{"compound": "GaAsSeS3", "space_group": "P1, no. 1", "method": "r2SCAN+rVV10", "vibrational entropy (50 K) [J/(mol K)]": 24.6, "vibrational entropy (100 K) [J/(mol K)]": 66.6, "vibrational entropy (200 K) [J/(mol K)]": 136.8, "vibrational entropy (298 K) [J/(mol K)]": 188.4, "vibrational entropy (600 K) [J/(mol K)]": 286.8, "vibrational entropy (1000 K) [J/(mol K)]": 361.8}
{"compound": "zinc orthosilicate-III (Zn2SiO4)", "method": "r²SCAN", "vibrational entropy (50 K) [J/(mol K)]": 9.1, "vibrational entropy (100 K) [J/(mol K)]": 33.6, "vibrational entropy (200 K) [J/(mol K)]": 84.7, "vibrational entropy (298 K) [J/(mol K)]": 128.1, "vibrational entropy (600 K) [J/(mol K)]": 226.8, "vibrational entropy (1000 K) [J/(mol K)]": 310.1, "lab value": "Zn2SiO4 (hexagonal, R-3): standard entropy 131.4 J/(mol K) (298 K)"}
{"compound": "DyNiSb", "space_group": "F-43m", "method": "r²SCAN", "vibrational entropy (50 K) [J/(mol K)]": 10.8, "vibrational entropy (100 K) [J/(mol K)]": 38.7, "vibrational entropy (200 K) [J/(mol K)]": 81.9, "vibrational entropy (298 K) [J/(mol K)]": 110.1, "vibrational entropy (600 K) [J/(mol K)]": 161.1, "vibrational entropy (1000 K) [J/(mol K)]": 199.2}
{"compound": "K2Mn3(HPO3)4", "space_group": "R-3m, no. 166", "method": "r2SCAN+U", "vibrational entropy (50 K) [J/(mol K)]": 32, "vibrational entropy (100 K) [J/(mol K)]": 127, "vibrational entropy (200 K) [J/(mol K)]": 312, "vibrational entropy (298 K) [J/(mol K)]": 455, "vibrational entropy (600 K) [J/(mol K)]": 772, "vibrational entropy (1000 K) [J/(mol K)]": 1050}
{"compound": "Mg2Ge2As3P", "space_group": "C2, no. 5", "method": "r²SCAN", "vibrational entropy (50 K) [J/(mol K)]": 25.6, "vibrational entropy (100 K) [J/(mol K)]": 77.6, "vibrational entropy (200 K) [J/(mol K)]": 172.0, "vibrational entropy (298 K) [J/(mol K)]": 241.6, "vibrational entropy (600 K) [J/(mol K)]": 373.6, "vibrational entropy (1000 K) [J/(mol K)]": 474.4}
{"compound": "octalithium silicate (Li8SiO6)", "space_group": "P6_3cm, no. 185", "method": "r²SCAN", "vibrational entropy (50 K) [J/(mol K)]": 3, "vibrational entropy (100 K) [J/(mol K)]": 22, "vibrational entropy (200 K) [J/(mol K)]": 102, "vibrational entropy (298 K) [J/(mol K)]": 188, "vibrational entropy (600 K) [J/(mol K)]": 396, "vibrational entropy (1000 K) [J/(mol K)]": 574}
{"compound": "BaFe2Se3", "space_group": "Pm, no. 6", "method": "r2SCAN+rVV10", "vibrational entropy (50 K) [J/(mol K)]": 40.8, "vibrational entropy (100 K) [J/(mol K)]": 97.8, "vibrational entropy (200 K) [J/(mol K)]": 181.8, "vibrational entropy (298 K) [J/(mol K)]": 237.0, "vibrational entropy (600 K) [J/(mol K)]": 339.0, "vibrational entropy (1000 K) [J/(mol K)]": 414.6}
{"compound": "CoNi7", "space_group": "Fm-3m", "method": "r²SCAN", "vibrational entropy (50 K) [J/(mol K)]": 8.0, "vibrational entropy (100 K) [J/(mol K)]": 48.0, "vibrational entropy (200 K) [J/(mol K)]": 140.8, "vibrational entropy (298 K) [J/(mol K)]": 210.4, "vibrational entropy (600 K) [J/(mol K)]": 343.2, "vibrational entropy (1000 K) [J/(mol K)]": 444.0}